Calculated properties

Pnma MgB4(101)/Fmmm Rb2P3(011); r²SCAN+rVV10; work of separation: 1.03 J/m²; shortest distance across: 1.99 Å; interface dipole: 1.07 eV
I-42d SiO2(001) on Pmc21 AlGaN2(010) [wurtzite (10-10)]; r²SCAN+rVV10; work of separation: 1.65 J/m²; shortest distance across: 1.73 Å; interface dipole: 1.34 eV
Im-3m Li(100)/Pm-3m Sc3InN(100); r²SCAN+rVV10; work of separation: 1.38 J/m²; shortest distance across: 2.01 Å; contact potential: -0.361 eV
Fm-3m Al(100)/P4/nmm NaMgAs(101), lattice match 3; r²SCAN+rVV10 (remark: this method failed a lab check: work of separation); work of separation: 0.685 J/m²
R-3c Ga2O3(10-11) on Fm-3m YN(100); r²SCAN+rVV10; work of separation: 1.81 J/m²; shortest distance across: 1.97 Å; interface dipole: 2.76 eV
Ia-3 Y2O3(110)/I-42d CuAlS2(110); r²SCAN+rVV10; work of separation: 1.79 J/m²; shortest distance across: 1.76 Å; interface dipole: -3.32 eV
Fm-3m BaO(100)/I-42d CaGeN2(001); r²SCAN+rVV10; work of separation: 1.59 J/m²; shortest distance across: 1.89 Å; interface dipole: -2.37 eV
I4/mmm WSi2(110) on P4/mmm CoPt(101); r²SCAN+rVV10; work of separation: 4.34 J/m²; shortest distance across: 2.46 Å; contact potential: -0.83 eV
I-42d CuAlTe2(001)/I-42d MgGeAs2(001), lattice match 2; r²SCAN+rVV10; work of separation: 2.00 J/m²; shortest distance across: 2.35 Å
Fm-3m TaC(100) on I4/mmm TiAl3(001); r²SCAN+rVV10; work of separation: 2.74 J/m²; shortest distance across: 2.18 Å; contact potential: -0.69 eV
Pnma SrCaSi(001)/P21/c TaON(100); r²SCAN+rVV10; work of separation: 1.35 J/m²; shortest distance across: 1.82 Å; interface dipole: -3.11 eV
P63/mmc La(0001) on I4/mcm V5Si3(110); r²SCAN+rVV10; work of separation: 3.04 J/m²; shortest distance across: 2.54 Å; contact potential: -1.43 eV
Pca21 Bi2MoO6(100)/F-43m GaAs(110); r²SCAN+rVV10; work of separation: 0.771 J/m²; shortest distance across: 1.92 Å; interface dipole: -0.478 eV
Fm-3m AgCl(100)/P63/mmc CuScO2(11-20); r²SCAN+rVV10; work of separation: 1.05 J/m²; shortest distance across: 2.31 Å; interface dipole: 0.669 eV
Pnma La2TiO5(001)/P63/mmc CaIn2P2(0001); r²SCAN+rVV10; work of separation: 1.15 J/m²; shortest distance across: 2.07 Å; interface dipole: -1.34 eV
Ca(111)–O-terminated delafossite-type PdCoO2(0001) interface; r²SCAN+rVV10 (remark: this method failed its lab check); work of separation: 5.29 J/m²; work of adhesion (at most twice the metal's surface energy): 1.12 J/m²; contact angle: 0 degrees